First-principles data

Compound & Symmetry & Case & Functional & MLIP-based SCPH lowest static phonon frequency of the superlattice at 600 K [cm-1] & Static frequency of the softest cell-doubling mode at 600 K (SCPH, machine-learned potential) [cm-1] & Static SCPH frequency of the lowest zone-center optical mode at 600 K using an MLIP [cm-1] & Anharmonicity metric σA (MLFF-based SCPH, T = 600 K) & Volume at 600 K from SCPH with a machine-learned potential [Å3/atom] & SCPH phonon free energy at 600 K using a machine learning interatomic potential [meV per atom] \\
\hline
silver telluride & Pnma & temperature: 600 & PET-OMat, anharmonic (SCPH), on a structure that the potential relaxed and DFT didn't & -5 & 5 & -5 & 0.69 & 26.61 & -297.4 \\